Computed values

Task: estimate the r2SCAN meta-GGA result for Pt8In (space group I4/mmm).
Answer: cell volume 282.1 Å³ and number of atoms in the cell 18

Task: estimate the PET-OMat-S+D3(BJ) (machine-learned potential) result for Mg4Zn4TeSe7 (space group Pm).
Answer: unit cell volume 399.6 Å³ and number of atoms in the cell 16

Task: estimate the r2SCAN+rVV10 result for LaSc2NbS6 (space group Cmcm).
Answer: unit cell volume (Z = 12) 2724 Å³

Q: What does MACE-MPA-0 (machine-learned potential) give for TiMoIr3Co3 (space group Pm)?
A: The conventional cell volume is 105.7 Å³ and the number of formula units Z is 1.

Q: What does r2SCAN meta-GGA give for LiLuTe2 (space group P3m1)?
A: The volume of the conventional unit cell is 121.6 Å³ and the number of atoms in the cell is 4.

Q: What does r2SCAN+U give for CuBeCoO3 (space group R3m)?
A: The unit-cell volume (hexagonal axes, 18 atoms) is 158.4 Å³.

Task: estimate the PET-OMAD-S (machine-learned potential) result for CuGaZn (space group Pmmm).
Answer: unit cell volume 46.37 Å³ and number of atoms in the cell 3

Q: What does MACE-MPA-0 (machine-learned potential) give for LaBiFe2O6 (space group Pmn21)?
A: The conventional cell volume (Z = 2) is 251.4 Å³ and the volume per atom is 12.57 Å³.

Q: What does DFT (PBEsol) give for Mg2SiMoO7 (space group Cm)?
A: The unit-cell volume is 263.6 Å³, the number of formula units Z is 2 and the volume per atom is 11.98 Å³.

Q: What does MACE-MPA-0 (machine-learned potential) give for Mg2RuPdZn (space group Imm2) (remark: doubtful: it relaxed to a cell whose proportions differ from the given one's by over 8%)?
A: The volume of the conventional unit cell is 175.1 Å³ and the number of atoms in the cell is 10.

Task: estimate the MACE-MPA-0 (machine-learned potential) result for Co2ZnC (space group Fm-3m).
Answer: volume of the unit cell 160.6 Å³ and number of atoms in the cell 16

Task: estimate the DFT (PBEsol) result for RhNiAl2 (space group Fm-3m).
Answer: unit cell volume (16 atoms) 201.2 Å³

Q: What does r2SCAN meta-GGA give for ZnSeF (space group C2)?
A: The conventional cell volume is 251.8 Å³ and the number of atoms in the cell is 12.

Task: estimate the r2SCAN+rVV10 result for tin(II) sulfide (SnS) (space group Cmcm).
Answer: cell volume V (Z = 4) 239.9 Å³ and volume per atom 29.99 Å³

Q: What does MACE-MPA-0 (machine-learned potential) give for ScTiFeRe3 (space group R3m)?
A: The volume of the conventional unit cell (hexagonal axes) is 291.6 Å³ and the number of formula units Z is 3.

Task: estimate the PBE+D3(BJ) result for HfNbSn2Se8 (space group Cm).
Answer: unit cell volume 588.0 Å³ and number of atoms in the cell 24

Q: What does r2SCAN meta-GGA give for Na8GeO6 (space group P63cm)?
A: The unit cell volume is 424.8 Å³, the number of formula units Z is 2 and the volume per atom is 14.16 Å³.

Q: What does r2SCAN meta-GGA give for Ag8Ge (space group I4/mmm)?
A: The unit cell volume (Z = 2) is 311.3 Å³ and the volume per atom is 17.30 Å³.

Task: estimate the r2SCAN meta-GGA result for CaPd4Al (space group I4/mmm).
Answer: cell volume (Z = 4) 387.8 Å³ and volume per atom 16.16 Å³

Task: estimate the DFT (PBEsol) result for Sc7SnGeTe2 (space group Cm).
Answer: cell volume 495.1 Å³, number of atoms in the cell 22 and volume per atom 22.50 Å³

Q: What does r2SCAN+rVV10 give for tin carbide (SnC) (space group P63/mmc)?
A: The cell volume V (4 atoms) is 82.53 Å³.

Task: estimate the rev-vdW-DF2 result for Si8C3F22 (space group C2).
Answer: unit cell volume 1027 Å³, number of atoms in the cell 66 and volume per atom 15.56 Å³

Q: What does DFT-LDA give for scheelite-type barium tungstate (space group I41/a)?
A: The unit cell volume is 378.7 Å³ and the number of atoms in the cell is 24.

Q: What does r2SCAN+D3(BJ) give for C2H3HgClN (space group P21/m)?
A: The volume of the unit cell (16 atoms) is 208.0 Å³.